{"formula": "ErAsSe", "sg": "Pnma", "case": "at 300 kelvin", "xc": "r²SCAN", "remark": "metallic, and in good metals electrons carry most of the heat; the lattice part leaves out scattering by electrons, so may be too high", "κL along a in a single 100 nm grain [W/mK]": 1.7, "lattice thermal conductivity along the b axis within a single 100 nm grain [W/mK]": 6.2, "lattice thermal conductivity along the c axis within a single 100 nm grain [W/mK]": 5.4}
{"formula": "SrCa2F6", "sg": "I4/mmm", "case": "at 600 K", "xc": "r²SCAN", "κL along a in a single 100 nm grain [W/mK]": 2.8, "lattice thermal conductivity along the b axis within a single 100 nm grain [W/mK]": 2.8, "lattice thermal conductivity along the c axis within a single 100 nm grain [W/mK]": 2.0}
{"formula": "Sr2BiScO6", "sg": "P2_1/c", "case": "at 600 kelvin", "xc": "r²SCAN", "κL along a in a single 100 nm grain [W/mK]": 1.7, "lattice thermal conductivity along the b axis within a single 100 nm grain [W/mK]": 1.6, "lattice thermal conductivity along the c axis within a single 100 nm grain [W/mK]": 1.8}
{"formula": "scheelite-type silver pertechnetate", "sg": "I4_1/a", "case": "at 300 kelvin", "xc": "r²SCAN", "κL along a in a single 100 nm grain [W/mK]": 0.93, "lattice thermal conductivity along the b axis within a single 100 nm grain [W/mK]": 0.93, "lattice thermal conductivity along the c axis within a single 100 nm grain [W/mK]": 0.80}